## Y3RhZn2 (P4/mmm)
BEEF-vdW results
lowest optical phonon at the zone centre (negative if imaginary): 64.86 cm⁻¹

## CsHSe (P2₁/m, #11)
PBEsol results
lowest optical phonon at the zone centre (negative if imaginary): 15.66 cm⁻¹
mean electronic relative permittivity: 3.196
long-wavelength refractive index (mean over directions): 1.788

## Ti₃Ag (P4/mmm, #123)
PBEsol results
lowest optical phonon at the zone centre (negative if imaginary): 112.2 cm⁻¹

## CrB4 (Immm), +0.8% biaxial strain in the (001) plane
PET-OMAD-S (machine-learned potential) results
lowest optical phonon at the zone centre (negative if imaginary): 423.0 cm⁻¹

## ordered In₀.₂₅Ga₀.₅Al₀.₂₅As (Amm2, #38), -3% uniaxial strain along [100]
PBEsol results
lowest optical phonon at the zone centre (negative if imaginary): 39.80 cm⁻¹

## Ni₂CuGa (I4/mmm, #139)
r2SCAN results
lowest optical phonon at the zone centre (negative if imaginary): 191.5 cm⁻¹

## CdAlSbSe (R3m, #160)
MACE-MPA-0+D3(BJ) (machine-learned potential) results
lowest optical phonon at the zone centre (negative if imaginary): 34.67 cm⁻¹

## AgAlSe₂ (P3m1, #156)
r2SCAN results
lowest optical phonon at the zone centre (negative if imaginary): 42.12 cm⁻¹

## BeCdSe₂ (Cm, #8), -2.25% biaxial strain in the (010) plane
r2SCAN results
lowest optical phonon at the zone centre (negative if imaginary): 37.56 cm⁻¹
mean electronic relative permittivity: 6.147
long-wavelength refractive index (mean over directions): 2.479

## RbClF (I4/mmm)
r2SCAN results
lowest optical phonon at the zone centre (negative if imaginary): 43.93 cm⁻¹
mean electronic relative permittivity: 2.526
long-wavelength refractive index (mean over directions): 1.589
birefringence (extraordinary less ordinary index): 0.419

## ordered Cd₀.₂₅Zn₀.₇₅Se₀.₇₅Te₀.₂₅ (Cm, #8), +3% uniaxial strain along [001]
r2SCAN results
lowest optical phonon at the zone centre (negative if imaginary): 32.36 cm⁻¹

## NbCuNi₆ (Cmmm, #65), -3% biaxial strain in the (001) plane
r2SCAN results
lowest optical phonon at the zone centre (negative if imaginary): 107.4 cm⁻¹

## Ca2ZnO2Br2 (C2/m)
MACE-MPA-0 (machine-learned potential) results
lowest optical phonon at the zone centre (negative if imaginary): 53.91 cm⁻¹

## AlLaAg₂ (R3̄m, #166)
PET-OMAD-S (machine-learned potential) results
lowest optical phonon at the zone centre (negative if imaginary): 41.28 cm⁻¹

## ordered Mg₀.₅Zn₀.₂₅Cd₀.₂₅Te (Pm, #6), -2.4% biaxial strain in the (001) plane
PBEsol results
lowest optical phonon at the zone centre (negative if imaginary): 26.82 cm⁻¹
mean electronic relative permittivity: 6.993
long-wavelength refractive index (mean over directions): 2.644

## In2SnTeO8 (Cmmm), at 4 GPa
r2SCAN results
lowest optical phonon at the zone centre (negative if imaginary): 75.99 cm⁻¹